[the study of a defect in HSE06 (on r2SCAN's structures)] AlWN3 (Cc), interstitial H: defect's donor level by HSE06, below the conduction-band bottom = 0.82 eV, defect's deepest level by HSE06, from the nearer band edge = 0.82 eV